formula  space group  case  theory  median heat-carrier MFP [nm]  median heat-carrier speed [km s⁻¹]  median lifetime of heat-carrying phonons [ps]
melanothallite (Cu₂OCl₂)  -  at 600 K  r2SCAN meta-GGA  8.0  2.3  3.0
ZnCaP  C2/m  at 300 K  r2SCAN meta-GGA  33  2.8  11
Cd₃PCl₃  P3̄m1  at 300 K  r2SCAN+rVV10  12  1.5  6.7
AlAgGeSe₄  I4̄  at 600 K  r2SCAN+rVV10  24  1.7  13
Zn2Ge2AsP3  C2  at 300 K  r2SCAN meta-GGA  360  3.1  110
tetragonal Nb₅Ge₃  -  at 600 K  r2SCAN meta-GGA  23  3.1  7.8
BeSrF₄  P2₁/c  at 300 K  r2SCAN meta-GGA  4.3  2.2  1.8
Mn₂Ge  P6₃/mmc  at 600 K  r2SCAN meta-GGA  3.2  2.5  1.4
Bi₂Rh₂NbY  Pmn2₁  at 600 K  r2SCAN meta-GGA  29  2.1  12
Co(SO4)F  P-1  at 600 K  r2SCAN+U  3.4  2.8  1.1
double perovskite WNiBa₂O₆  -  at 300 K  r2SCAN+U  27  2.7  11
InFe₂BiO₆  R3  at 300 K  r2SCAN+U  67  2.8  21
GdLi₃Sb₂  P3̄m1  at 600 K  r2SCAN meta-GGA  22  2.1  10
Sr₇ZrB₆O₁₈  R3̄  at 300 K  r2SCAN meta-GGA  10  2.5  4.0
K4Na2TeO6  P21/c  at 300 K  r2SCAN meta-GGA  7.0  2.3  2.7
FeMgP₂O₇  P1̄  at 300 K  r2SCAN+U  28  3.3  7.5
CuTi₂O₁₀P₂  P2₁/c  at 300 K  r2SCAN meta-GGA  14  3.2  4.4
PbFeP2O7  P21/c  at 600 K  r2SCAN+U  5.5  1.9  2.8
grossite Al₄CaO₇  -  at 300 K  r2SCAN meta-GGA  39  3.9  6.5
FeAsP  P2₁/c  at 300 K  r2SCAN meta-GGA  88  3.9  21
W₂AlNaO₈  C2/c  at 300 K  r2SCAN meta-GGA  7.3  2.0  3.2
Ba₂MnB₂O₆  R3̄m  at 300 K  r2SCAN+U  2.2  2.1  0.85
spinel Cr₂HgS₄  -  at 300 K  r2SCAN meta-GGA  17  2.2  11
GaBaPO  P3m1  at 300 K  r2SCAN meta-GGA  27  2.3  11